compound & space group & system & functional & result \\
\hline
CH3O3 & P2_1/c & - & r²SCAN+rVV10 & electric field gradient V_zz at C 3.66 ×10²¹ V/m²; asymmetry parameter η of the C EFG tensor 0.47 \\
SrSiTeO6 & P312 & electron transport & HSE06 + spin-orbit coupling & maximum PF/τ at 300 K 3.1 ×10¹⁰ W/(m K² s); maximum PF/τ at 600 K 8.4 ×10¹⁰ W/(m K² s); maximum PF/τ at 900 K 15 ×10¹⁰ W/(m K² s) \\
RhAlO4 & I4_1md & - & DFT-r2SCAN & PDOS(E_F) of aluminum 3p orbitals per eV per atom of Al 0.005; PDOS(E_F) of rhodium 4d orbitals per eV per atom of Rh 0.34; PDOS(E_F) of oxygen 2p orbitals per eV per atom of O 0.13 \\
AlGaMgSe4 & I-4 & 300 K & r²SCAN+rVV10 & 50% thermal conductivity accumulation frequency at 100 nm grain size 52 1/cm; 90% thermal conductivity accumulation frequency at 100 nm grain size 105 1/cm \\
Fe2Mg3Y4 & P2/m & - & r²SCAN + spin-orbit coupling & spin magnetisation 0.15 T \\
Pd5Si3 & C2/c & - & DFT-r2SCAN & shear modulus 46.4 GPa; Young's modulus E 128 GPa; negative ratio of transverse to axial strain 0.38; ρ_calc 8.86 g cm⁻³; bulk modulus 172 GPa; universal anisotropy index (5G_V/G_R + K_V/K_R − 6) 0.37 \\
rock-salt RbI & Fm-3m & - & r²SCAN+rVV10 & rms atomic displacement of rubidium per Cartesian direction at 298 K 0.190 Å; rms atomic displacement of iodine per Cartesian direction at 298 K 0.190 Å \\
RuFe4Si5 & R-3m & - & DFT-r2SCAN & ρ_calc 7.25 g cm⁻³; cohesive energy of the solid 5.15 eV atom⁻¹; electronic DOS g(E_F) 0.114 per eV per atom \\